First-principles data

cubic MgZn3Se4 (magnesium zinc selenide) (space group P-43m)
functional: DFT-r2SCAN
unit cell volume: 188.9 Å³
number of atoms in the cell: 8
volume per atom: 23.61 Å³

tetragonal La-In-Ga compound La2InGa (space group P4/mmm)
functional: DFT-r2SCAN
volume of the conventional unit cell (4 atoms): 115.4 Å³

cubic Th3ScAs4 (thorium scandium arsenide) (space group Pm-3m)
functional: PET-MAD-S 1.6 (machine-learned potential)
unit cell volume: 207.2 Å³
number of atoms in the cell: 8

tetragonal BeZnCd2S4 (beryllium zinc cadmium sulfide) (space group P-42m)
functional: DFT-r2SCAN
unit cell volume (Z = 1): 166.1 Å³

trigonal Al3PAs2 (space group P3m1)
functional: RPBE
unit cell volume: 138.9 Å³
number of formula units Z: 1

monoclinic Sc3InAlN5 (scandium indium aluminum nitride) (space group C2/m)
functional: PET-OMat-S (machine-learned potential)
volume of the conventional unit cell: 449.2 Å³
number of formula units Z: 4

orthorhombic NbCoNi2Si5 (niobium cobalt nickel silicide) (space group Imm2)
functional: DFT-r2SCAN
cell volume V: 245.0 Å³
number of formula units Z: 2

monoclinic KO3Cl
functional: DFT-PBEsol
volume of the conventional unit cell: 171.9 Å³
number of atoms in the cell: 10

CdZnMo2O8 (space group P2)
functional: PET-OMat-S (machine-learned potential)
unit-cell volume: 147.0 Å³
number of formula units Z: 1

orthorhombic SrHfO3 (strontium hafnium oxide) (space group Pnma)
functional: SevenNet-0 (machine-learned potential)
cell volume V (20 atoms): 277.7 Å³

trigonal AgPtCrF6 (silver platinum chromium fluoride) (space group P31c)
functional: PBE+U
unit-cell volume (Z = 2): 252.2 Å³

monoclinic Y2Co2RhGe (yttrium cobalt rhodium germanide) (space group C2/m)
functional: DFT-HSE06
cell volume: 194.0 Å³
number of atoms in the cell: 12

Cs7RbPb2Cl12 (space group R32)
functional: PET-MAD-S 1.6+D3(BJ) (machine-learned potential)
unit cell volume (hexagonal axes): 2430 Å³
number of atoms in the cell: 66

rhombohedral PbSn4Se5 (lead tin selenide) (space group R-3m)
functional: TM
volume of the conventional unit cell (hexagonal axes): 807.2 Å³
number of formula units Z: 3

MgZnBeTe3 (space group Cc)
functional: HSEsol
unit-cell volume: 654.7 Å³
number of atoms in the cell: 24

orthorhombic YF3 (space group Pnma)
functional: DFT-PBE
unit-cell volume: 207.5 Å³
number of formula units Z: 4

BeHgZn2Se4 (space group R3m)
functional: DFT-PBEsol
volume of the conventional unit cell (hexagonal axes): 539.8 Å³
number of atoms in the cell: 24

C (space group R-3)
functional: DFT-r2SCAN
unit cell volume (hexagonal axes, 24 atoms): 135.0 Å³

C7H3F2N (space group P21/m)
functional: r2SCAN+D3(BJ)
volume of the unit cell (26 atoms): 293.4 Å³
volume per atom: 11.29 Å³

tetragonal BiO2 (bismuth oxide) (space group P42/mnm)
functional: DFT-PBEsol
unit-cell volume (6 atoms): 92.15 Å³

Zr4GaGe3 (space group Pm)
functional: DFT-r2SCAN
volume of the unit cell (Z = 1): 151.0 Å³

orthorhombic AuCu2GaS4 (gold copper gallium sulfide) (space group Ama2)
functional: DFT-PBEsol
cell volume V: 598.3 Å³
number of formula units Z: 4

B1 PbS
functional: BLYP
cell volume: 231.1 Å³
number of atoms in the cell: 8

tetragonal Li-Ba-Pd-Bi compound LiBa2Pd4Bi3 (space group P-4m2)
functional: r2SCAN+rVV10
conventional cell volume (10 atoms): 248.6 Å³
volume per atom: 24.86 Å³

LaAu2ZnAl2 (space group P-3m1)
functional: DFT-HSE06
cell volume V (6 atoms): 121.8 Å³
volume per atom: 20.31 Å³

rhombohedral In4AlP4Sb (space group R3m)
functional: vdW-DF3-opt1
unit cell volume (hexagonal axes): 786.9 Å³
number of formula units Z: 3

rhombohedral GaAlNP (space group R3m)
functional: DFT-HSE06
cell volume (hexagonal axes): 185.5 Å³
number of atoms in the cell: 12

tetragonal K5Mn3O6 (potassium manganese oxide) (space group I-42d)
functional: PBE+U
volume of the unit cell: 1082 Å³
number of atoms in the cell: 56

CsInZr2O6 (space group P-1)
functional: DFT-r2SCAN
cell volume: 347.8 Å³
number of atoms in the cell: 20
volume per atom: 17.39 Å³

hexagonal PdNiP (palladium nickel phosphide) (space group P-62m)
functional: DFT-PBE
volume of the conventional unit cell (Z = 3): 115.8 Å³

monoclinic Ti-Ta-Nb compound Ti10TaNb (space group C2/m)
functional: DFT-HSE06
unit cell volume (24 atoms): 418.7 Å³

orthorhombic Zr2NbN3 (zirconium niobium nitride) (space group Immm)
functional: DFT-PBE
conventional cell volume (Z = 2): 140.1 Å³